Simulation summary

Bi₂PN (P1) was studied in r2SCAN+rVV10, where its unit cell volume equals 1760 Å³, its number of atoms in the cell equals 72 and its volume per atom equals 24.44 Å³.
Cs2EuF6 (P-3m1) was studied in r²SCAN, where its unit cell volume (Z = 1) equals 182.7 Å³ and its volume per atom equals 20.30 Å³.
VFePt₂ (P4/mmm) was studied in GGA-PBE, where its unit cell volume equals 56.56 Å³ and its number of atoms in the cell equals 4.
Within r²SCAN, Ca₂Mg₆Ge₃ (P6̄2m) is found to have a unit cell volume (Z = 1) of 260.0 Å³.
Within r²SCAN, RuCu (P4mm) is found to have a unit cell volume (Z = 3) of 76.12 Å³.
Within SevenNet-l3i5 (machine-learned potential), Rh₃Pd₂ (R3̄m) is found to have a unit cell volume (hexagonal axes) of 221.6 Å³ and a number of formula units Z of 3.
Within PBE+D3(BJ), Re₂SSe₃ (P3̄m1) is found to have a unit cell volume of 220.4 Å³ and a number of formula units Z of 2.
Within GGA-PBEsol, Rb₃BAs₂ (C2/c) is found to have a unit cell volume of 805.3 Å³, a number of formula units Z of 4 and a volume per atom of 33.55 Å³.
La₃Mg₄Ge₄ (Immm) was studied in r²SCAN, where its unit cell volume (Z = 2) equals 526.7 Å³.
Within r²SCAN, rhombohedral BiFeO3 (R3c) is found to have a unit cell volume (hexagonal axes) of 372.4 Å³, a number of atoms in the cell of 30 and a volume per atom of 12.41 Å³.
D019 WIr₃ (P6₃/mmc) was studied in GGA-PBEsol, where its unit cell volume (8 atoms) equals 114.4 Å³.
Within r²SCAN, γ-CsPbI3 (Pnma) is found to have a unit cell volume (20 atoms) of 931.9 Å³.
TaNbPd₆ (P6̄m2) was studied in LAK, where its unit cell volume equals 129.9 Å³ and its number of formula units Z equals 1.
Within GGA-PBE, TiAl (P6̄m2) is found to have a unit cell volume (2 atoms) of 33.41 Å³ and a volume per atom of 16.71 Å³.
Within r²SCAN, PbZrO₃ (Ima2) is found to have a unit cell volume of 860.4 Å³ and a number of formula units Z of 12.
TaTiCo6 (Pmm2) was studied in GGA-PBEsol, where its unit cell volume (8 atoms) equals 92.09 Å³.